Computed values

Formula & Space group & Method & Result \\
\hline
Li2ZnCl4 & I-42m & r2SCAN+rVV10, for one domain at 0 K & absolute value of the piezoelectric charge constant d_33 along the c axis 0.0 pC/N \\
NaReO2F4 & P-421m & r2SCAN+rVV10 & heat of formation -2.4 eV atom⁻¹ \\